First-principles data

[PBEsol+DMFT] Mo₄Se₃ in R3̄m, no. 166: coefficient of the T-linear term in the electronic heat capacity = 8.792 mJ/(mol K²)
[PBEsol+DMFT] Hf₂Ta₃VC₆ in P3̄m1, no. 164: coefficient of the T-linear term in the electronic heat capacity = 9.79 mJ/(mol K²)
[PBEsol+DMFT] Co₇Ag in Fmm2, no. 42, +1% biaxial strain in the (001) plane: coefficient of the T-linear term in the electronic heat capacity = 165.20 mJ/(mol K²)
[PBEsol+DMFT] Ti₅Co₄Al in P4/mmm, no. 123: coefficient of the T-linear term in the electronic heat capacity = 52.75 mJ/(mol K²)
[PBEsol+DMFT] TaCo2Te3 in P21/m, sheet, 2 layers: coefficient of the T-linear term in the electronic heat capacity = 32.622 mJ/(mol K²)
[PBEsol+DMFT] MgVN2 in R-3m, (10-10) surface, 5.8 Å film: coefficient of the T-linear term in the electronic heat capacity = 11.168 mJ/(mol K²)
[PBEsol+DMFT] Ir₃Co₄ in Immm, no. 71: coefficient of the T-linear term in the electronic heat capacity = 53.298 mJ/(mol K²)
[PBEsol+DMFT] NiAuSn₂ in Pmmn, no. 59: coefficient of the T-linear term in the electronic heat capacity = 4.300 mJ/(mol K²)
[PBEsol+DMFT] MnCu₄S₅ in I4̄, no. 82, +2% biaxial strain in the (001) plane: coefficient of the T-linear term in the electronic heat capacity = 25.53 mJ/(mol K²)
[PBEsol+DMFT] Pd3Te8 in R-3, +0.8% uniaxial strain along [0001]: coefficient of the T-linear term in the electronic heat capacity = 13.42 mJ/(mol K²)
[PBEsol+DMFT] RuIr₂Co in I4/mmm, no. 139: coefficient of the T-linear term in the electronic heat capacity = 16.472 mJ/(mol K²)
[PBEsol+DMFT] TbRu2B2 in I4/mmm, -1.5% uniaxial strain along [110]: coefficient of the T-linear term in the electronic heat capacity = 8.905 mJ/(mol K²)
[PBEsol+DMFT] Y₄Ni₂ZnGa in R3̄m, no. 166: coefficient of the T-linear term in the electronic heat capacity = 15.856 mJ/(mol K²)
[PBEsol+DMFT] ScRuCuSn in F4̄3m, no. 216: coefficient of the T-linear term in the electronic heat capacity = 7.660 mJ/(mol K²)
[PBEsol+DMFT] BaRh₃Pb₂ in P6/mmm, no. 191: coefficient of the T-linear term in the electronic heat capacity = 6.354 mJ/(mol K²)
[PBEsol+DMFT] Rh₈AlGa₇ in R3, no. 146 (remark: doubtful: the average over energy may be far from the value at the Fermi level itself, and can even change the other way): coefficient of the T-linear term in the electronic heat capacity = 6.06 mJ/(mol K²)
[PBEsol+DMFT] FeGa₂Si in P6₃/mmc, no. 194, -3.6% biaxial strain in the (0001) plane: coefficient of the T-linear term in the electronic heat capacity = 4.584 mJ/(mol K²)
[PBEsol+DMFT] BaSrFe2C6 in Fm-3m: coefficient of the T-linear term in the electronic heat capacity = 40.84 mJ/(mol K²)
[PBEsol+DMFT] CuCo₂Sn in P4/mmm, no. 123: coefficient of the T-linear term in the electronic heat capacity = 32.252 mJ/(mol K²)
[PBEsol+DMFT] MnBi₂ in Pnnm, no. 58, on the lattice of MnSb2: coefficient of the T-linear term in the electronic heat capacity = 57.12 mJ/(mol K²)
[PBEsol+DMFT] TiNbGaAl in Pmmm, -2% biaxial strain in the (100) plane: coefficient of the T-linear term in the electronic heat capacity = 5.928 mJ/(mol K²)
[PBEsol+DMFT] TaCo₂ in Fd3̄m, no. 227, -1.5% biaxial strain in the (001) plane: coefficient of the T-linear term in the electronic heat capacity = 16.803 mJ/(mol K²)
[PBEsol+DMFT] NaTlFe₂S₄ in Cm, no. 8 (remark: not the ground state): coefficient of the T-linear term in the electronic heat capacity = 20.624 mJ/(mol K²)
[PBEsol+DMFT] Nb₆PdRh in Pm3̄, no. 200: coefficient of the T-linear term in the electronic heat capacity = 16.128 mJ/(mol K²)